DFT results

Crystal; Space group; Theory; Result
Cu2CdSnSeTe3; #40; GGA-PBEsol; unit cell volume (Z = 4) 895.7 Å³
YIn4; #11; MACE-MPA-0 (machine-learned potential); "unit cell volume 256.0 Å³; number of atoms in the cell 10; volume per atom 25.60 Å³"
anatase-type SnO2; I41/amd; RPBE; "unit cell volume (12 atoms) 172.8 Å³; volume per atom 14.40 Å³"
TiSbSe2Te2; #6; GGA-PBE; unit cell volume (Z = 1) 182.8 Å³
CaTiTeO6; #149; r²SCAN; "unit cell volume 115.5 Å³; number of formula units Z 1"
boron monosulfide; #164; r2SCAN+D4; "unit cell volume (4 atoms) 55.62 Å³; volume per atom 13.90 Å³"
LuHf2Pt3Sn3; #119; GGA-PBE; "unit cell volume (18 atoms) 402.7 Å³; volume per atom 22.37 Å³"
Cs2HfCl3I3; #160; GGA-PBE; "unit cell volume (hexagonal axes) 1163 Å³; number of formula units Z 3; volume per atom 43.07 Å³"
Ag2AuAl; #123; r²SCAN; unit cell volume (Z = 1) 67.12 Å³
C3Si5; P3m1; GFN1-xTB (tight binding); "unit cell volume 108.8 Å³; number of atoms in the cell 8; volume per atom 13.60 Å³"
LaCd5Sb4; P-3m1; r²SCAN; "unit cell volume 291.7 Å³; number of atoms in the cell 10"
Ce2Co3Ge5; Ibam; r²SCAN; unit cell volume (Z = 4) 668.0 Å³
HfTiTaPd; #99; r²SCAN; "unit cell volume 70.56 Å³; number of atoms in the cell 4"
Hf2V3Co; #166; r²SCAN; unit cell volume (hexagonal axes, 18 atoms) 277.5 Å³
Zn2InGa3Te8; #5; GGA-PBEsol; "unit cell volume 849.9 Å³; number of formula units Z 2"
beryllium tungstate; #216; DFT-LDA; "unit cell volume 463.7 Å³; number of formula units Z 4; volume per atom 19.32 Å³"
monoclinic copper monoxide; -; r2SCAN+U; "unit cell volume 85.84 Å³; number of formula units Z 4; volume per atom 10.73 Å³"
K2CdGeSe3S; Cm; r²SCAN; unit cell volume (16 atoms) 433.6 Å³
Fe2CoPd; #123; EAM (force field); unit cell volume (4 atoms) 49.98 Å³
MgV2I6; #12; optPBE-vdW; "unit cell volume (18 atoms) 614.7 Å³; volume per atom 34.15 Å³"
InAlP2; I-42d; GGA-PBE; "unit cell volume 373.9 Å³; number of formula units Z 4"
RhNiZn2; #225; PET-OMat-S (machine-learned potential); unit cell volume (16 atoms) 207.6 Å³
TaTi3Sb2P2; #156; optB86b-vdW; unit cell volume (8 atoms) 144.3 Å³
Sr2(AsO4)Cl; #64; r²SCAN; "unit cell volume 1142 Å³; number of atoms in the cell 64"